{"compound": "Zr2SiAsTe2", "space_group": "P-4m2", "method": "r2SCAN+D3(BJ)", "volume of the conventional unit cell [Å³]": 137.8, "number of atoms in the cell": 6}
{"compound": "AgBaMg2Zn", "space_group": "I4mm", "method": "r2SCAN+SOC", "volume of the conventional unit cell (Z = 2) [Å³]": 262.8, "volume per atom [Å³]": 26.28}
{"compound": "D022 Al3Ti", "method": "AM05", "volume of the conventional unit cell [Å³]": 124.4, "number of atoms in the cell": 8}
{"compound": "NaTlO2", "space_group": "R-3m", "method": "DFT-PBEsol", "volume of the conventional unit cell (hexagonal axes) [Å³]": 161.0, "number of formula units Z": 3}